Simulation summary

compound & space group & system & functional & remark & result & observed \\
\hline
Ba2SrTeO6 & Fm-3m & - & r2SCAN & - & max. NQR freq. (O) 1.64 MHz & - \\
LaMg$_3$Bi$_3$ & R$\bar{3}$ & Al$_\text{Mg}$, in the growth that favours it most & r2SCAN+rVV10 with HSE06 band edges & further charges may be stable & formation energy (E$_F$ = E$_g$/2) 0.68 eV & - \\
Gd$_5$Si$_3$C & P6$_3$/mcm & - & r2SCAN & - & principal component of the electric field gradient at the silicon site 5.69 ×10²¹ V/m²; Si quadrupolar asymmetry parameter η$_Q$ 0.19; principal component of the electric field gradient at the carbon site -0.98 ×10²¹ V/m²; C quadrupolar asymmetry parameter η$_Q$ 0.07 & - \\
wurtsalt ZnZrN$_2$ & - & V$_\text{Zr}$, in equilibrium with the phases into which the crystal would decompose & r2SCAN with HSE06 band edges & further charges may be stable & E$_{form}$ at the VBM (q = +2) 3.48 eV; E$_{form}$ at the VBM (q = +1) 5.14 eV; E$_{form}$ at the VBM (q = 0) 6.55 eV; E$_{form}$ at the VBM (q = -4) 10.76 eV & - \\
dicalcium ferrite & Pnma & - & r2SCAN+U & - & largest sphere-integrated spin magnetic moment 3.89 μB; average spin splitting within 1 eV below the valence band maximum 0.007 eV; splitting between spin-up and spin-down bands averaged over the bottom 1 eV of empty states 0.009 eV; energy difference E$_{non}$-AM − E$_{AM}$ between the most stable non-altermagnetic and altermagnetic orders 44 meV per magnetic atom & ordered moment = 4.5 μB (for Fe, 4.2 K) \\
CrTeSe$_4$ & P2/m & - & r2SCAN+rVV10 & - & DOS(E$_F$) (with SOC) 0.26 per eV per atom & - \\
UOSe & P4/nmm & (100) surface, 5.7 Å film & PBEsol+SOC & - & largest atomic spin magnetic moment 1.799 μB; max. abs. orbital moment on a single atom 2.866 μB & - \\
ZnMn4S8 & R-3m & - & r2SCAN+SOC & - & spin contribution to the magnetization 0.21 T & - \\
CrCoNi2 & I-4m2 & - & r2SCAN+SOC & - & magnetocrystalline anisotropy constant 0.22 MJ/m³; magnetic anisotropy energy (MAE) 0.030 meV per magnetic atom; spin contribution to the magnetization 0.16 T & - \\
Pd$_8$B$_2$Sb & C2/m & - & r2SCAN & - & real relative permittivity (n² − k²) at 633 nm -7.4; ε$_2$ at 633 nm 17 & - \\
Mg2In3VS8 & R-3m & - & r2SCAN & - & largest sphere-integrated spin magnetic moment 1.76 μB & - \\
Mg$_2$MnGa$_3$ & Cmcm & (001) facet & r2SCAN & - & surface energy γ 0.97 J m⁻² & - \\
SrZn$_2$InGe & I4mm & - & r2SCAN & - & real relative permittivity (n² − k²) at 633 nm 4.7; ε$_2$ at 633 nm 21 & - \\
copper oxychloride & Pnma & at 300 K & r2SCAN & - & cubic anharmonic force as a percentage of the harmonic force at classical thermal displacements 20; 100 × τ$_{4ph}$⁻¹/τ$_{total}$⁻¹ for heat-carrying modes 13 & - \\
RuCoAl & Cmcm & - & HSE06 & - & near-Fermi-level density of states (DOS, window half-width ≈ 0.2 eV) 0.288 states/eV per atom; spin polarization ratio near the Fermi energy -12.54 %; largest atomic spin magnetic moment 2.297 μB & - \\
TiNbZn & C2/m & - & r2SCAN & - & log-log slope of magnetic moment versus volume 1.97; bulk modulus B 130 GPa & - \\